Computed values

r2SCAN+U and HSE06 gives CaLaFeMoO₆ [Pc] a piezoelectric stress coefficient e33 maximized over crystal orientation of 0.30 C/m², a maximum d33 over all directions of 2.8 pC/N, a maximum piezoelectric strain constant in shear of 4.4 pC/N, an absolute hydrostatic piezoelectric constant dh of 0.4 pC/N, a maximum longitudinal piezoelectric voltage coefficient of 11.3 mV m/N and a maximum piezoelectric coupling k² for the thickness mode of 0.1 %.